Computed values

| Compound | Symmetry | Theory | Remark | Formation energy referenced to the P4mm phases of Cs₂Sr₂AsSb and Cs₂Ba₂AsSb [meV per atom] |
|---|---|---|---|---|
| ordered CsBa₀.₅Sr₀.₅As₀.₅Sb₀.₅ | Pmm2, orthorhombic | hybrid DFT (HSE06) | doubtful: it includes the strain energy of another functional's geometry | 9.038 |